{"compound": "PdY", "space_group": "Cmcm, no. 63", "method": "HSEsol", "remark": "without LO-TO splitting", "highest optical phonon frequency at Γ [cm-1]": 176}
{"compound": "K5CuSb2", "space_group": "R-3m", "system": "electrons", "method": "HSE06 + spin-orbit coupling", "maximum PF/τ at 300 K with a Seebeck coefficient of at least 100 μV/K in magnitude [×10¹⁰ W/(m K² s)]": 1.8, "maximum PF/τ at 600 K with a Seebeck coefficient of at least 100 μV/K in magnitude [×10¹⁰ W/(m K² s)]": 26}